DFT results

Within r²SCAN+rVV10, C10H12AgF3N2O2 (P-1) is found to have a rigid-layer exfoliation energy of 21.4 meV Å⁻², an interlayer distance in the bulk crystal of 6.00 angstrom and a shortest interlayer contact of 2.26 angstrom.